Computed values

intermetallic Ta2NbIr(110) surface (Fm-3m) / the study of adsorption in HSE06 (starting from r2SCAN's structures) / hybrid-DFT (HSE06) adsorption energy for *H -1.04 eV / HSE06 adsorption energy of CH3 -0.20 eV / HSE06 adsorption energy of H relative to that of CH3 -0.85 eV